Simulation summary

| Compound | Space group | Functional | Remark | Magnetic moment per formula unit [μB] |
|---|---|---|---|---|
| Cu3O2F2 | P2_1/c, no. 14 | r2SCAN+D3(BJ)-ATM | other calculations of this phase find no net moment | 3.00 |
| Co4Fe4Pd3PtNi4 | C2/m, no. 12 | r2SCAN | another spin order may be lower | 24.53 |
| Fr8I3Br4 | C2/m, no. 12 | r2SCAN+rVV10 | - | 0.98 |
| LiV2HO2 | P-3m1 | r2SCAN | - | 0.00 |
| RbAlS2 | I-42d | r2SCAN+rVV10 | - | 0.00 |
| Ga2SnTe | I-42d, no. 122 | r2SCAN | - | 0.00 |
| SrPt2Al2 | I4/mmm | PBEsol | - | 0.00 |
| Ba2TaO3N | Immm | HSE06 | - | 0.00 |
| Fe2Pd3Au | P4/mmm, no. 123 | r2SCAN | - | 7.31 |
| TaNiCo3Cu | R3m, no. 160 | r2SCAN | another spin order may be lower | 4.40 |
| Rb2Na3(N3)5 | P-1, no. 2 | r2SCAN | - | 0.00 |
| Li2PdSn | F-43m, no. 216 | r2SCAN | - | 0.00 |
| Sr6TiMnSn2O14 | Amm2, no. 38 | r2SCAN+rVV10 | another spin order may be lower | 3.00 |
| WV2S2Se4 | Cm, no. 8 | r2SCAN | another spin order may be lower | 1.69 |
| Ti2Ag | Cmcm, no. 63 | vdW-DF-cx | - | 0.05 |
| Ni6Ir2Ga | P-1, no. 2 | r2SCAN | - | 4.13 |
| TlBiVBr6 | P-31c, no. 163 | r2SCAN+U+rVV10 | - | 0.00 |
| K2Zn3H8 | Pc, no. 7 | r2SCAN | - | 0.00 |
| PdFeTe2 | P-3m1, no. 164 | r2SCAN | another spin order may be lower | 2.97 |
| Ca2CoPaO6 | R-3 | r2SCAN+U | - | 0.00 |
| Mn2PtNi5 | Cmmm, no. 65 | PBE | another spin order may be lower | 9.17 |
| Sn4Ge4SeS7 | Pm, no. 6 | rev-vdW-DF2 | - | 0.00 |
| Ti5Ru6Al | Immm, no. 71 | r2SCAN | - | 0.00 |
| Bi2Mn13Ga4Si2O28 | C2/m, no. 12 | r2SCAN+U | the magnetic order is undecided | 5.00 |
| Tl3GaTe4 | I-42m | r2SCAN+rVV10 | - | 0.00 |
| Zr2SnMoTe8 | P2/m | HSE03 | not the ground state | 1.48 |
| Y2MnNi4As3 | P-4m2, no. 115 | LDA | another spin order may be lower | 3.35 |
| FeRuSi | Pnma, no. 62 | PBEsol | - | 0.00 |
| Ni5Al3 | Cmmm | r2SCAN | - | 0.00 |
| Nb6V3O11 | R-3m | r2SCAN+U | - | 0.00 |
| pyrite-type MgSe2 | - | HSE06 | - | 0.00 |
| Hf2NbOs4Ga | P4/mmm | r2SCAN | - | 0.00 |